DFT results

Within r2SCAN+D4, Pt1 Se1 Te1 (space group P3m1) is found to have a ΔE_f of -0.43 eV per atom.
Pa3 S4 Zr1 (space group Pm3̄m) was studied in PBEsol, at 300 K with vibrations, where its PBEsol volume at 300 K including vibrational effects equals 19.59 Å3/atom.
Within r2SCAN, Cd1 Gd2 Pb1 Rh4 (space group P4/mmm) is found to have a mass per unit volume of 11.72 g/cc, an energy relative to competing phases of 13 meV/atom, a cohesive energy (E_coh) of 4.79 eV per atom and a DOS at the Fermi level of 0.38 per eV per atom.
Within r2SCAN+rVV10, Cd1 Hg1 P4 (space group Pc) is found to have a static ε_r of 12.8.
F1 Li4 O4 P1 (space group P2₁) was studied in r2SCAN, where its volume per atom equals 9.6 Å3/atom.
Within r2SCAN, Al7 Ca4 Sr3 (space group R3̄m) is found to have an energy relative to competing phases of 36 meV/atom.
Br1 I3 Zr2 (space group P2₁/m) was studied in HSE06, where its calculated energy band gap equals 0.55 eV.
Cu1 Rh1 Ti2 (space group P4mm) was studied in PET-OMat-S (machine-learned potential), where its ΔE_f equals -0.37 eV per atom.